Calculated properties

We ran PET-OMAD-S (machine-learned potential) on PdPt$_3$Sn$_4$Ti$_4$ (space group P$\bar{4}$3m, cubic) and found that its volume of the unit cell is 232.2 Å³ and its number of formula units Z is 1.
When Au$_2$Cs$_2$PaTe$_4$ (space group C2/m, monoclinic) is calculated with r2SCAN+rVV10, the volume of the unit cell is 664.9 Å³, the number of atoms in the cell is 18 and the volume per atom is 36.94 Å³.
We ran PET-OMAD-S (machine-learned potential) on fluorite-type F$_2$Hg and found that its volume of the unit cell is 169.5 Å³ and its number of atoms in the cell is 12.
We ran r2SCAN+rVV10 on Mg$_5$P$_2$Si (space group R$\bar{3}$m, rhombohedral) and found that its volume of the unit cell (hexagonal axes) is 479.3 Å³, its number of formula units Z is 3 and its volume per atom is 19.97 Å³.
When CaF$_2$OPt (space group Pmm2, orthorhombic) is calculated with DFT-r2SCAN, the volume of the unit cell is 1076 Å³ and the number of formula units Z is 16.
When AsMn$_3$Sn (space group P$\bar{4}$m2, tetragonal) is calculated with DFT-HSE06, the volume of the unit cell (Z = 1) is 113.1 Å³.
We ran DFT-PBEsol on HgSe$_3$Zn$_2$ (space group Immm, orthorhombic) and found that its volume of the unit cell is 239.0 Å³, its number of atoms in the cell is 12 and its volume per atom is 19.92 Å³.
We ran DFT (LDA) on cubic BaO$_3$Sn (space group Pm$\bar{3}$m, cubic) and found that its volume of the unit cell (5 atoms) is 68.52 Å³.
When Ta2PdSe4S2 (space group C2/m) is calculated with r2SCAN+rVV10, the volume of the unit cell (Z = 2) is 382.3 Å³.
We ran DFT-PBEsol on Mg6AuSb (space group Amm2) and found that its volume of the unit cell is 343.1 Å³ and its number of atoms in the cell is 16.
When Cu$_2$MoNi (space group P4/mmm, tetragonal) is calculated with DFT (LDA), the volume of the unit cell is 48.19 Å³ and the number of atoms in the cell is 4.
When B$_2$Rh$_3$ (space group R$\bar{3}$c, rhombohedral) is calculated with DFT-r2SCAN, the volume of the unit cell (hexagonal axes, Z = 6) is 342.3 Å³.